Simulation summary

Na3LiCoTeO6 (space group C2) was studied in HSE06, where its calculated direct band gap equals 3.48 eV and its bandgap calculated with spin–orbit coupling (SOC) equals 3.43 eV. Within HSE06, tetragonal ordered Hg$_{0.25}$Cd$_{0.5}$Zn$_{0.25}$Se (space group P$\bar{4}$2m) is found to have a calculated bandgap of 1.18 eV. rhombohedral Cu3 S3 Tm1 (space group R$\bar{3}$) was studied in HSE06, of the electrons alone, at long wavelengths, where its birefringence equals 0.120 and its RI equals 2.694. Within r2SCAN, monoclinic Br4 Cs1 O1 V1 (space group C2) is found to have a mass density of 3.827 g/cc, a mean nearest-neighbour (NN) spacing of 2.369 angstrom, a cell length a of 12.01 angstrom, a lattice parameter b of 5.405 angstrom, a c-axis lattice parameter of 7.381 angstrom and a β (conventional cell) of 109.8 degrees. tetragonal ordered Ta$_{0.5}$Nb$_{0.5}$O$_{2}$ (space group I4$_{1}$md) was studied in r2SCAN, where its formation energy relative to the convex hull equals 81 meV atom⁻¹, its cohesive energy equals 7.09 eV per atom, its mass density equals 7.92 g/cc and its ΔE$_{f}$ with SOC equals -2.797 eV per atom. Within MS0, tetragonal In4 Pt1 Rh1 (space group P4/mmm) (superlattice with a 1 + 1 repeat) (remark: doubtful: it includes the strain energy of another functional's geometry) is found to have a formation energy from the elements of -0.45 eV per atom. Within r²SCAN shifted to the HSE06 gap, orthorhombic Ge2 H1 N3 (space group Cmc2$_{1}$) is found to have a direct absorption onset at α = 1 μm⁻¹ of 4.80 eV, a calculated onset–gap separation (E$_{onset}$ − E$_{gap}$) of 0.25 eV, a direct absorption onset at α = 10 μm⁻¹ of 5.54 eV, a direct absorption coefficient at 589 nm of 0.00 per μm and a maximum theoretical PV efficiency for a 0.5-micrometer-thick absorber (direct absorption only) of 0.0 %. Within r2SCAN, tetragonal Co4 Sc5 Zr1 (space group P4/mmm) is found to have a mass density of 5.33 g/cc.